Simulation summary

When Ir6BeGa4Al (P4mm, tetragonal) is calculated with r2SCAN meta-GGA, the unit cell volume is 159.2 Å³ and the number of formula units Z is 1. We ran r2SCAN meta-GGA on TiAuAl (F-43m, cubic) and found that its unit cell volume (12 atoms) is 223.4 Å³. When RbSc2F7 (P4/mmm, tetragonal) is calculated with HSE06 hybrid DFT, the unit cell volume is 175.6 Å³ and the number of formula units Z is 1. We ran HSE06 hybrid DFT on Ni2SbAsO8 (Imm2, orthorhombic) and found that its unit cell volume (Z = 2) is 238.2 Å³.